Simulation summary

Crystal & Space group & Method & Calculated Eg (with SOC) [eV] \\
\hline
Pt5RhFe6 & Immm & r²SCAN & 0.00 \\
SnEu2S4 & Pbam & r²SCAN & 0.00 \\
BiMgY2 & P4/mmm & r2SCAN+rVV10 & 0.00 \\
Al3Au2Mg & Pmc21 & r²SCAN & 0.00 \\